[DFT-r2SCAN] orthorhombic Sc₅Zr (Amm2): ⟨V_Bader⟩(Sc) = 19.9 Å3, ⟨V_Bader⟩(Zr) = 43.1 Å3